Calculated properties

At the r²SCAN+rVV10 level, C14H12BBrF4O2 (P-1) shows a VB1–VB2 splitting of 0.00 eV.
At the r2SCAN level, Na2ReN3 (Cmc2_1) shows a VB1–VB2 splitting of 0.00 eV.
According to r²SCAN+rVV10, NaAt (Fm-3m) has a VB1–VB2 splitting of 0.00 eV.
At the r2SCAN level, PdGeS (Pca21) shows a VB1–VB2 splitting of 0.00 eV.
According to r²SCAN+rVV10, Cs2K3CuSb2 (R-3m) has a VB1–VB2 splitting of 0.00 eV.
At the r²SCAN+rVV10 level, RbGeSbBr6 (P312) shows a VB1–VB2 splitting of 0.09 eV.
According to r2SCAN, Bi3InMo2O12 (C2/c) has a VB1–VB2 splitting of 0.00 eV.
At the r2SCAN level, La2Ti3O9 (P-1) shows a VB1–VB2 splitting of 0.04 eV.
At the r2SCAN level, NaTl3Nb4O9(PO4)2 (Ama2) shows a VB1–VB2 splitting of 0.00 eV.
According to r²SCAN+rVV10, CsAs2Se4 (P-1) has a VB1–VB2 splitting of 0.23 eV.
At the r²SCAN+rVV10 level, C18H16CdN14O2 (P-1) shows a VB1–VB2 splitting of 0.20 eV.
At the r2SCAN level, KNa2PO3S (Cm) shows a VB1–VB2 splitting of 0.08 eV.
At the r2SCAN level, Zr2TiO6 (P42/mnm) shows a VB1–VB2 splitting of 0.26 eV.
At the r²SCAN+rVV10 level, C2H8N8O6Sr (C2/c) shows a VB1–VB2 splitting of 0.00 eV.
At the r²SCAN+rVV10 level, CsCu2AuS2 (C2/m) shows a VB1–VB2 splitting of 0.09 eV.
At the r2SCAN level, La5As2O10Cl (C2/m) shows a VB1–VB2 splitting of 0.14 eV.